GGA-PBEsol run on monoclinic CsRb3Pb4I12 (#6) finished: bulk modulus = 14 GPa
r²SCAN+U run on triclinic CrTi5(PO4)6 (#1) finished: bulk modulus = 150 GPa
r2SCAN meta-GGA run on orthorhombic Sc3As2 (#62) finished: bulk modulus = 91 GPa
r2SCAN meta-GGA run on monoclinic RbAgIn2Te4 (#15) finished: bulk modulus = 23 GPa
r2SCAN meta-GGA run on tetragonal CaPt4In6 (#121) finished: bulk modulus = 105 GPa
r2SCAN meta-GGA run on cubic Y4Rh7Ga6 (#229) finished: bulk modulus = 129 GPa
r2SCAN meta-GGA run on orthorhombic CaZn2Al (#63) finished: bulk modulus = 60 GPa
GGA-PBEsol run on hexagonal Ti5B4S3 (#187) finished: bulk modulus = 202 GPa